Computed values

| compound | symmetry | method | result |
|---|---|---|---|
| K2TcF6 | P-3m1 | r²SCAN | cell volume (9 atoms) 133.2 Å³ |
| LiLa₂CuO₂Se₂ | P4̄m2, #115 | PBEsol+D3(BJ) | cell volume 138.1 Å³; number of atoms in the cell 8; volume per atom 17.26 Å³ |
| A15 Mo₃Si | - | MACE-MPA-0 (machine-learned potential) | volume of the unit cell (8 atoms) 119.5 Å³ |
| Nb2RuB2 | P4/mnc | revTPSS | unit-cell volume 234.4 Å³; number of atoms in the cell 20 |
| silver protactinium bromide (Ag₂PaBr₈) | C2/m, #12 | r²SCAN+rVV10 | unit cell volume (22 atoms) 724.2 Å³; volume per atom 32.92 Å³ |
| lead chromium oxide (PbCrO₄) | P2₁/c, #14 | r²SCAN | conventional cell volume 352.6 Å³; number of formula units Z 4; volume per atom 14.69 Å³ |
| Ca₃CO | Pm3̄m, #221 | GGA-PBEsol | volume of the unit cell (5 atoms) 89.74 Å³; volume per atom 17.95 Å³ |
| BaYAg₄ intermetallic | C2/m, #12 | r²SCAN | unit cell volume 308.7 Å³; number of atoms in the cell 12 |
| HfSnSe4 | P-1 | HSE06+D3(BJ) | unit cell volume (Z = 1) 146.9 Å³; volume per atom 24.48 Å³ |
| HfZrSi₂Se₈ | I4̄, #82 | HSE | cell volume 521.9 Å³; number of formula units Z 2 |
| Pb₄SeTe₃ | P1̄, #2 | LDA | unit-cell volume (8 atoms) 245.9 Å³; volume per atom 30.74 Å³ |
| CeO2 | I41/amd | GGA-PBE | unit-cell volume 219.6 Å³; number of formula units Z 4 |
| Zn₂ZrTi intermetallic | P4mm, #99 | r²SCAN+rVV10 | unit cell volume 67.52 Å³; number of formula units Z 1; volume per atom 16.88 Å³ |
| Ca2FeCoB2 | P-4m2 | r²SCAN+rVV10 | unit cell volume (6 atoms) 104.4 Å³ |
| scandium titanium phosphide (ScTi₃P₂) | I4mm, #107 | MS-PBEl | cell volume V (Z = 2) 189.7 Å³ |
| FeS | P4/nmm | PBE+D3(BJ) | unit cell volume 62.30 Å³; number of formula units Z 2; volume per atom 15.58 Å³ |